Calculated properties

PBEsol+DMFT predicts that TiRhCoZn (F-43m) (at 20 GPa) has an electronic specific heat coefficient of 1.436 mJ/(mol K²).
r2SCAN gives NiRhPt14 (Amm2) an energy above the convex hull of 40 meV/atom, a crystal binding energy relative to isolated atoms of 5.59 eV atom⁻¹, a DOS at EF of 1.39 per eV per atom, a bare Sommerfeld coefficient of 52.6 mJ/(mol K²), a D_calc of 19.93 g cm⁻³ and a ΔEf with SOC of 0.009 eV atom⁻¹.
r2SCAN gives Sc8Ge3SeS4 (R-3m) an energy above the convex hull of 13 meV/atom, a crystal binding energy relative to isolated atoms of 5.30 eV atom⁻¹, a DOS at EF of 0.24 per eV per atom, a bare Sommerfeld coefficient of 9.1 mJ/(mol K²) and a D_calc of 4.21 g cm⁻³.
PBEsol gives B5N4P (I-4) a Cp (300 K) of 103.7 J/(mol K), a standard entropy at 298.15 K of 48.98 J/(mol K), a directionally averaged long-wavelength refractive index of 2.417 and a birefringence Δn (ne − no) of -0.012.
PBEsol+DMFT gives W2Ru7Co (P3m1) (+6.75% shear strain between [1-100] and [0001]) an electronic specific heat coefficient of 29.06 mJ/(mol K²).
r2SCAN predicts that Ca3AgAl3Sn2 (P-62m) has an energy above the convex hull of 12 meV/atom, a crystal binding energy relative to isolated atoms of 3.42 eV atom⁻¹, a DOS at EF of 0.22 per eV per atom, a bare Sommerfeld coefficient of 4.77 mJ/(mol K²), a D_calc of 4.31 g cm⁻³ and a ΔEf with SOC of -0.491 eV atom⁻¹.
r2SCAN predicts that Cs2LiVO4 (Cmc21) has a CV,m at 50 K of 56.8 J/(mol K), a CV,m at 100 K of 92.8 J/(mol K), a CV,m at 200 K of 134.4 J/(mol K), a CV,m at 298 K of 157.6 J/(mol K), a CV,m at 600 K of 184.8 J/(mol K) and a CV,m at 1000 K of 193.6 J/(mol K).
PBEsol+DMFT gives Pd6SbTe2 (I4mm) (+0.5% biaxial strain in the (001) plane) an electronic specific heat coefficient of 8.838 mJ/(mol K²).
r2SCAN gives GdRu4B4 (I41/acd) an energy above the convex hull of 0.0 meV/atom, a crystal binding energy relative to isolated atoms of 6.51 eV atom⁻¹, a DOS at EF of 0.75 per eV per atom, a bare Sommerfeld coefficient of 15.93 mJ/(mol K²) and a D_calc of 9.60 g cm⁻³.
r2SCAN+U predicts that BiVO(PO4) (P-1) has a CV,m at 50 K of 24.8 J/(mol K), a CV,m at 100 K of 60.8 J/(mol K), a CV,m at 200 K of 111.2 J/(mol K), a CV,m at 298 K of 140.8 J/(mol K), a CV,m at 600 K of 177.6 J/(mol K) and a CV,m at 1000 K of 191.2 J/(mol K).
PBEsol+DMFT predicts that Cr4Ru (I4/m) (-3% biaxial strain in the (100) plane) has an electronic specific heat coefficient of 17.430 mJ/(mol K²).
r2SCAN+rVV10 gives Nb3ICl7 (P3m1) a vibrational contribution to the entropy at 50 K of 31 J/(mol K), a vibrational contribution to the entropy at 100 K of 100 J/(mol K), a vibrational contribution to the entropy at 200 K of 232 J/(mol K), a vibrational contribution to the entropy at 298 K of 328 J/(mol K), a vibrational contribution to the entropy at 600 K of 510 J/(mol K) and a vibrational contribution to the entropy at 1000 K of 649 J/(mol K).